Computed values

- Al2GaInO6 (C2/c): DFT (r2SCAN) In 5s orbital occupancy per atom 0.6, normalized first moment of the occupied In 5s projected density of states about the VBM -5.17 eV, In 5p orbital occupancy per atom 0.7, normalized first moment of the occupied In 5p projected density of states about the VBM -3.44 eV, Ga 4s orbital occupancy per atom 0.5, normalized first moment of the occupied Ga 4s projected density of states about the VBM -5.81 eV
- OSSrZn (P6_3mc): DFT (r2SCAN) Zn 3d orbital occupancy per atom 10, normalized first moment of the occupied Zn 3d projected density of states about the VBM -5.42 eV, O 2p orbital occupancy per atom 5.4, normalized first moment of the occupied O 2p projected density of states about the VBM -1.23 eV, S 3p orbital occupancy per atom 5.3, normalized first moment of the occupied S 3p projected density of states about the VBM -1.92 eV